Computed values

1. CsZnCdBO3Cl2 (space group No. 146): HSE (remark: doubtful: it includes the strain energy of another functional's geometry) energy of mixing from CsZn2BO3Cl2 and CsCd2BO3Cl2 in the R32 structure -0.855 meV/atom